Within r2SCAN, Mg₂Al (P2₁/m, #11) is found to have a cell volume V of 122.2 Å³ and a number of atoms in the cell of 6.
B₄PAs₂Sb (Pmm2, #25) was studied in PET-OMat-S (machine-learned potential), where its cell volume V (Z = 1) equals 115.3 Å³.
Within r2SCAN+rVV10, Y2Pt2Te5 (R-3) is found to have a cell volume V (hexagonal axes) of 6569 Å³ and a number of formula units Z of 24.
Within SevenNet-l3i5 (machine-learned potential), PbTiO2S (P4/mmm) is found to have a cell volume V of 78.21 Å³, a number of atoms in the cell of 5 and a volume per atom of 15.64 Å³.
BeCd₃S₂Se₂ (R3m, #160) was studied in PBEsol, where its cell volume V (hexagonal axes) equals 566.2 Å³, its number of atoms in the cell equals 24 and its volume per atom equals 23.59 Å³.
LiZnB₃C₃ (C2/m, #12) was studied in r2SCAN, where its cell volume V (Z = 4) equals 282.6 Å³.
CaAu₃Al₃ (P2₁/m, #11) was studied in r2SCAN, where its cell volume V (14 atoms) equals 268.7 Å³.
BiSbTe₃ (R3m, #160) was studied in PET-OMAD-S+D3(BJ) (machine-learned potential), where its cell volume V (hexagonal axes) equals 458.3 Å³ and its number of atoms in the cell equals 15.